rutile HfO2 (P4_2/mnm, tetragonal) / GGA-PBE / net moment: 0.00 μB/formula unit
orthorhombic FeCo4Pt2Ga (Amm2, orthorhombic) / r²SCAN / net moment: 10.6 μB/formula unit
Ag2HfSiO5 (P21/c) / r²SCAN / net moment: 0.00 μB/formula unit
tetragonal TiFe2In (P4/mmm, tetragonal) / r²SCAN (remark: doubtful: it relaxed to a cell whose proportions differ from the given one's by over 8%) / net moment: 3.61 μB/formula unit
monoclinic CoNi3 (C2/m, monoclinic) / HSE (remark: doubtful: the cell isn't fully relaxed; another spin order may be lower) / net moment: 4.71 μB/formula unit
monoclinic CsCu3Co4Mn2O12 (C2/m, monoclinic) / r²SCAN+U (remark: the magnetic order is undecided) / net moment: 6.00 μB/formula unit
infinite-layer LaNiO2 / mBEEF (remark: doubtful; other calculations of this phase find no net moment) / net moment: 0.95 μB/formula unit
NbN (I41md) / r²SCAN / net moment: 0.00 μB/formula unit